{"formula": "BiSbTe3", "sg": "R-3m", "case": "freestanding sheet, 3-layer slab", "xc": "PBE+D3(BJ)", "cleaving energy [J/m²]": 0.47}
{"formula": "ZrSSe", "sg": "R3m", "case": "sheet, 3 layers", "xc": "DFT (LDA)", "cleaving energy [J/m²]": 0.28}
{"formula": "BiMoN3", "sg": "P4mm", "case": "freestanding sheet, 2-layer slab", "xc": "DFT (LDA)", "cleaving energy [J/m²]": 3.23}
{"formula": "Hf2SSe3", "sg": "C2/m", "case": "sheet, 2 layers", "xc": "PBE+D3(BJ)", "cleaving energy [J/m²]": 0.44}
{"formula": "boron nitride", "sg": "P-6m2", "case": "freestanding sheet, 3-layer slab", "xc": "rev-vdW-DF2", "cleaving energy [J/m²]": 0.38}
{"formula": "Cu2STe", "sg": "P4mm", "case": "freestanding sheet, 1-layer slab", "xc": "PBE+D3(BJ)", "cleaving energy [J/m²]": 0.79}
{"formula": "3R-MoSSe", "sg": "R3m", "case": "sheet, 2 layers", "xc": "PET-MAD-S 1.6+D3(BJ) (machine-learned potential)", "cleaving energy [J/m²]": 0.50}
{"formula": "Li2ReCl6", "sg": "R-3", "case": "freestanding sheet, 2-layer slab", "xc": "PBE+D3(BJ)", "cleaving energy [J/m²]": 0.22}
{"formula": "SnSSe", "sg": "P3m1", "case": "freestanding sheet, 2-layer slab", "xc": "PET-OMAD-S+D3(BJ) (machine-learned potential)", "cleaving energy [J/m²]": 0.61}
{"formula": "InGaS2", "sg": "R3m", "case": "freestanding sheet, 2-layer slab", "xc": "PBEsol+D3", "cleaving energy [J/m²]": 0.33}
{"formula": "CuTe2Cl", "sg": "P21/c", "case": "freestanding sheet, 1-layer slab", "xc": "PET-OMat-S+D3(BJ) (machine-learned potential)", "cleaving energy [J/m²]": 0.46}
{"formula": "Bi2Sb2Se3Te3", "sg": "C2/m", "case": "sheet, 2 layers", "xc": "PBEsol+D3", "remark": "doubtful: it includes the strain energy of another functional's geometry", "cleaving energy [J/m²]": 0.56}